Calculated properties

formula	space group	system	method	remark	r²SCAN barrier height ΔE‡ for dissociating adsorbed H2O [eV]	kinetic barrier to dissociative adsorption of H2O gas with the r2SCAN meta-GGA [eV]	E_TS for H2O dissociation in r2SCAN [eV]
MnNiAs	Pnma	(210) surface plane	r2SCAN meta-GGA	on (210), O next to Mn, H to Ni	1.03	0.42	0.422